- Ba1 Be1 Np1 S4 [P2_1/m, no. 11]: r2SCAN hole effective mass along the b axis 0.33 m₀, hole effective mass along a 1.3 m₀, mh* (⊥ ab plane) 3.1 m₀
- C18H15Cl2N3O2 [P-1, no. 2]: r2SCAN+rVV10 mh* at 29° from [10−1] 10 m₀, mh* at 2° from [101] 17 m₀
- C12H14N4O4Zn [C2/c]: r2SCAN+rVV10 c-axis hole mass mh,c 4.8 m₀
- Sb4O2S3 [P-1]: r2SCAN+rVV10 mh* at 27° from [110] 0.62 m₀, mh* at 15° from [1−1−1] 1.5 m₀, hole effective mass mh* at 26° from [100] 1.7 m₀
- Cs2 F6 V1 [Immm, no. 71]: r2SCAN+U hole effective mass along a 23 m₀
- Cs2 F6 K1 Tl3 [C2/m, no. 12]: r2SCAN hole effective mass along the b axis 2.4 m₀, mh at 2° to the (001) plane normal 8.5 m₀, hole effective mass mh* at 2° from [100] 29 m₀
- Cl8 Co2 Cs1 K1 [P-1, no. 2]: r2SCAN+U+rVV10 mh* at 10° from [011] 3.4 m₀, hole effective mass at 24° from the b axis 15 m₀, hole effective mass mh* at 4° from the (100) normal 49 m₀
- B3 Ba3 O9 Y1 [R-3, no. 148]: r2SCAN m* of holes parallel to the (001) plane 7.1 m₀, c-axis hole mass mh,c 5.5 m₀
- Cd1 F6 Tl2 Zn1 [P4/mmm, no. 123]: r2SCAN m* of holes parallel to the (001) plane 0.63 m₀
- ordered Cs0.6Na0.4Cl [Immm, no. 71]: r2SCAN+rVV10 hole effective mass along the b axis 1.8 m₀, hole effective mass along a 3.4 m₀, c-axis hole mass mh,c 31 m₀
- marcasite-type OsSb2: r2SCAN hole effective mass along a 0.39 m₀, hole effective mass along the b axis 0.50 m₀, c-axis hole mass mh,c 0.82 m₀
- Cr1 O3 V1 [R3c, no. 161]: r2SCAN+U m* of holes parallel to the (001) plane 6.2 m₀, c-axis hole mass mh,c 7.9 m₀